Simulation summary

compound; space group; case; functional; remark; result
Co2NiIr2; P-1, No. 2; -; r²SCAN; -; "maximum ρλ over the transport axes 15.0 ×10⁻¹⁶ Ω m²; transport spin polarization P_t 2 %"
SrMg3Cu2; P6/mmm, No. 191; -; r²SCAN; -; "PDOS(E_F) of strontium 4d orbitals per eV per atom of Sr 0.77; PDOS(E_F) of copper 3d orbitals per eV per atom of Cu 0.054"
RbMgH2F; P4/mmm, No. 123; +2.25% strain along [110], no Poisson relaxation; r²SCAN; -; computed E_g 3.3 eV
MgAl2S4/Sb2Te3 van der Waals heterostructure; -; -; r2SCAN+rVV10 with HSE06 band edges; this method failed a lab check: barrier for holes; band offset VBM(Sb2Te3) − VBM(MgAl2S4) 0.797 eV
YN(100)/BaNiO3(11-20) interface; -; -; r2SCAN+rVV10; -; "work of separation W_sep 1.11 J/m2; minimum distance across the interface d_min 2.27 angstrom; interface dipole -0.83 eV"
La3CuO5; P-1, No. 2; -; r2SCAN+rVV10; -; net spin moment 0.0 μB/atom
LuTe2; P-3m1, No. 164; -; G0W0@r2SCAN; -; "G0W0 electron inelastic mean free path at 5 eV 1.1 nm; G0W0 quasiparticle lifetime of holes 2 eV below the Fermi level 0.9 fs; hole IMFP at 2 eV (G0W0) 0.4 nm"
monolayer WSi2N4 on Zn(0001); -; -; r2SCAN+rVV10 with HSE06 band edges; this method failed a lab check: a barrier's change between two contacts, against spectra; "Schottky barrier Φ_n 0.962 eV; Schottky barrier Φ_p 1.73 eV"
Mn5TiO12; C2/m, No. 12; -; HSE; -; magnitude of the largest Mn magnetic moment within atomic spheres 2.72 μB
a-Ga–Ge–O (30.3 at.% Ga, 8.1 at.% Ge and 61.6 at.% O); -; -; r2SCAN+rVV10; a learned potential made the glass; "glass-limit thermal conductivity at 300 K from Cahill's formula 0.99 W/m-K; Cahill–Pohl κ_min in the high-temperature limit 1.1 W/m-K; longitudinal elastic wave speed 5.23 km s⁻¹; transverse sound speed c_T 2.71 km s⁻¹"
YHfIr2Al; I-4m2, No. 119; -; HSE; -; lowest optical phonon frequency at Γ (imaginary shown as negative) 90.74 cm-1
BeS(100)/Ag2SiS3(001) interface; -; -; r2SCAN+rVV10; -; "work of separation W_sep 1.09 J/m2; minimum distance across the interface d_min 2.04 angstrom; interface dipole 0.32 eV"